Computed values

Sr₂TlInCl₂Br₄ [#6] was studied in WC (remark: doubtful: it includes the strain energy of another functional's geometry), where its energy of mixing ΔE_mix (reference states: SrInClBr₂ and SrTlClBr₂, both in space group P21/m) equals 0.208 meV/atom.